Q: What does r²SCAN give for LuY₄In₃ [Cmcm, No. 63]?
A: The formation energy is -0.51 eV per atom.

Q: What does r2SCAN+rVV10 give for rock-salt strontium oxide [Fm3̄m, No. 225]?
A: The binding energy of the indirect exciton with the ions' screening is 0.1124 eV, the binding energy of the lowest exciton with the ions' screening is 0.1124 eV, the radius of the lowest exciton with the ions' screening is 6.4 Å, the share by which the ions weaken the lowest exciton's binding is 69 % and the phonon energy under which nine tenths of the ions' screening lies is 59 meV.